First-principles data

DFT-LDA gives NaZnAsO₄ (I-4) (remark: doubtful: it relaxed to a cell whose proportions differ from the given one's by over 8%) a unit cell volume (14 atoms) of 184.7 Å³. r2SCAN meta-GGA predicts that Ca₅Al₂Sn intermetallic (I4/mcm) has a unit cell volume (32 atoms) of 999.4 Å³. r2SCAN meta-GGA predicts that SrCu₆As₂ (strontium copper arsenide) (P4/mmm) has a unit cell volume (9 atoms) of 143.9 Å³. SevenNet-l3i5 (machine-learned potential) predicts that ordered GeS₁.₂₅Se₀.₇₅ (Cm) has a unit cell volume of 518.3 Å³ and a number of atoms in the cell of 24.